DFT results

Compound, Space group, System, Method, Remark, Result
Li₂S (lithium sulfide), No. 62, -1% biaxial strain parallel to (100), r2SCAN meta-GGA, doubtful: two programs disagree under PBEsol, c lattice constant 7.151 Å; average nearest-neighbor distance 2.409 Å
RhTaO₄, No. 109, valence-band holes, r2SCAN + SOC, "The undoped crystal's own electrons and holes change the coefficient by 10 μV/K or more up to 10¹⁸ per cm³ at 900 K, and the second set's often at heavier doping and lower temperature too. Those values hang on the gap, and on giving electrons and holes the same relaxation time. r2SCAN usually makes a gap too narrow. HSE06 gives these bands a gap of 2.72 eV", Seebeck coefficient at 300 K and a carrier concentration of 1e+18 cm⁻³ 611 uV/K; Seebeck coefficient at 300 K and a carrier concentration of 1e+19 cm⁻³ 413 uV/K; Seebeck coefficient at 300 K and a carrier concentration of 1e+20 cm⁻³ 222 uV/K; Seebeck coefficient at 300 K and a carrier concentration of 1e+21 cm⁻³ 73 uV/K